First-principles data

[rev-vdW-DF2] rock-salt SrS (Fm3̄m): TO phonon at Γ = 186 cm⁻¹; vs experimental value: zone-centre TO phonon 194 cm⁻¹ (NaCl type)
[DFT (r2SCAN)] palmierite-type Ba₃V₂O₈ (remark: the highest polar mode's): TO phonon at Γ = 873 cm⁻¹